Computed values

AgIn$_3$P$_2$Te$_2$ (space group P$\bar{4}$m2) by PBEsol => formation enthalpy -0.19 eV atom⁻¹
CaSnGeCl$_6$ (space group P4$_2$nm) by r²SCAN+rVV10 => average Bader charge of Ca 1.60 e, average Bader charge of Sn 1.38 e, average Bader charge of Ge 1.22 e, average Bader charge of Cl -0.70 e
glassy Ta–O (28.6 at.% Ta and 71.4 at.% O), Al$_{i}$ by HSE06 (remark: this method failed its lab check; a learned potential made the glass; the carrier often lies away from the defect) => site-to-site standard deviation of the ε(+3/+2) transition level relative to the valence band maximum 0.20 eV, site-to-site standard deviation of the ε(+2/+1) transition level relative to the valence band maximum 0.13 eV, site-to-site standard deviation of the ε(+3/+1) transition level relative to the valence band maximum 0.13 eV
TiTaCo (space group Fddd) by r²SCAN => titanium 3d density of states at the Fermi energy per eV per titanium atom 1.10, tantalum 5d density of states at the Fermi energy per eV per tantalum atom 0.79, cobalt 3d density of states at the Fermi energy per eV per cobalt atom 0.57
Pmc21 AlGaN2(100) [wurtzite (11-20)] on Pmc21 AlInN2(010) [wurtzite (10-10)] by r²SCAN+rVV10 with HSE06 band edges => ΔE$_v$ (AlGaN$_2$ relative to AlInN$_2$) -0.59 eV, ΔE$_c$ (AlGaN$_2$ relative to AlInN$_2$) 1.28 eV
Co$_2$RuIr (space group I$\bar{4}$m2) by r²SCAN => theoretical E$_{gap}$ 0.00 eV
ZrAgGe$_2$ (space group P4/nmm) by SevenNet-l3i5 (machine-learned potential) => elastic constant C$_{44}$ 40.75 GPa, ν$_{VRH}$ 0.342, v$_L$ (polycrystal) 4.623 km s⁻¹, v$_t$ (polycrystal) 2.264 km s⁻¹, elastic Debye temperature θ$_D$ 285.6 K
CsV$_2$S$_3$ (space group Cmcm) by HSE06 => theoretical E$_{gap}$ 0.61 eV
YBiO$_3$ (space group R$\bar{3}$) by r²SCAN => static relative permittivity 12.6
LuMo2Si2 (space group I4/mmm) by PBEsol => theoretical E$_{gap}$ 0.00 eV
glassy Bi$_{0.46}$Ga$_{0.4}$Te$_{0.14}$O$_{1.57}$ by r²SCAN+rVV10 (remark: a learned potential made the glass) => gravimetric density 6.802 g/cm³, Young's modulus 52.5 GPa, average coordination number of the cations 4.75, bond length averaged over all bonds 2.102 Å, formation energy per atom (E$_{form}$) -1.54 eV atom⁻¹
NaSbBr2F4 (space group P42/m) by r²SCAN => electric field gradient V$_{zz}$ at Na 0.52 ×10²¹ V/m², EFG asymmetry parameter η at the Na site 0.00, size of the Na NMR quadrupolar coupling C$_Q$ 1.31 MHz, highest Na NQR frequency 0.653 MHz, electric field gradient V$_{zz}$ at Sb -9.65 ×10²¹ V/m², EFG asymmetry parameter η at the Sb site 0.03
ScZrRuCu (space group P4mm) by r²SCAN => size of the Zr NMR quadrupolar coupling C$_Q$ 8.62 MHz, highest Zr NQR frequency 2.58 MHz, electric field gradient V$_{zz}$ at Ru 3.23 ×10²¹ V/m², EFG asymmetry parameter η at the Ru site 0.00, size of the Ru NMR quadrupolar coupling C$_Q$ 36.0 MHz, highest Ru NQR frequency 10.8 MHz
YRhAl2 (space group Cmcm) by r²SCAN => volume per atom 18.8 Å³ per atom
SrMg2GaGe (space group I4mm) by r²SCAN (remark: metallic, and in good metals electrons carry most of the heat) => K/G 1.22, longitudinal speed of sound 5.10 km s⁻¹, transverse elastic wave velocity v$_t$ 3.19 km s⁻¹, mean sound velocity v$_m$ 3.52 km s⁻¹, Debye temperature θ$_D$ 365 K, κ$_{min}$ 0.78 W/(m K)
RbCdCl$_3$ (rubidium cadmium chloride) (space group P6$_3$/mmc), +1.5% biaxial strain in the (10-10) plane, other dimensions held by PET-OMat-S (machine-learned potential) => lowest ω$_{opt}$(Γ) (< 0 if imaginary) -31.47 cm-1
tetragonal SrSnO3 (space group I4/mcm), electrons by r²SCAN + spin-orbit coupling => absolute Seebeck coefficient S(T = 300 K) at doping level N = 1e+18 cm⁻³ -341 μV K⁻¹, absolute Seebeck coefficient S(T = 300 K) at doping level N = 1e+19 cm⁻³ -158 μV K⁻¹, absolute Seebeck coefficient S(T = 300 K) at doping level N = 1e+20 cm⁻³ -44 μV K⁻¹
ordered In$_{0.5}$Ga$_{0.5}$N (space group Pmc2$_1$), V$_{Ga}$, in equilibrium with the phases into which the crystal would decompose by r²SCAN with HSE06 band edges => formation energy E$_f$ of the defect with charge +3 for a Fermi level at the top of the valence band 2.99 eV, formation energy E$_f$ of the defect with charge +2 for a Fermi level at the top of the valence band 3.28 eV, formation energy E$_f$ of the defect with charge +1 for a Fermi level at the top of the valence band 3.96 eV, formation energy E$_f$ of the defect with charge 0 for a Fermi level at the top of the valence band 5.54 eV, formation energy E$_f$ of the defect with charge -3 for a Fermi level at the top of the valence band 10.84 eV
YBO$_2$Se (space group Cmc2$_1$), Mg$_{Y}$ by r²SCAN with HSE06 band edges (remark: further charges may be stable) => zero-phonon line for electron capture in charge state 0 2.37 eV, lattice relaxation energy for electron capture by the 0 charge state 0.68 eV, average phonon energy ⟨ħω⟩ for electron trapping at a defect of charge 0 32 meV, HR factor S, lower limit (e⁻ capture, charge state 0) 20.9, classical electron capture barrier ΔE$_b$ (initial charge 0) 1.06 eV, emission maximum assuming radiative electron capture by a center of charge 0 1.69 eV
SrCd$_2$Br$_6$ (space group C2/m) by r²SCAN+rVV10 shifted to the HSE06 gap => index of refraction at 589 nm for light polarized 8° from the c-axis 1.85, index of refraction for b-polarized light (589 nm) 1.87, refractive index at 589 nm nearly parallel to a* 1.94
MgLaNi2Bi2 (space group P-3m1) by TM => N(E) within ~0.2 eV of E$_F$ 0.550 states/eV per atom
BaBiTe2F (space group P4/nmm) by r²SCAN+rVV10 => ⟨V$_{Bader}$⟩(Ba) 25.5 Å³, ⟨V$_{Bader}$⟩(Bi) 28.1 Å³, ⟨V$_{Bader}$⟩(Te) 44.3 Å³, ⟨V$_{Bader}$⟩(F) 15.0 Å³
BaYCuO$_3$ (space group C2/c) by r²SCAN => formation enthalpy -2.64 eV atom⁻¹
Na$_2$YTlBr$_6$ (space group R3), Pb$_{Tl}$, 1 in 4 by HSE06 (remark: doubtful: a label or description may not fit the structure that was computed) => average distance from the dopant site to its 6 nearest neighbors 3.629 Å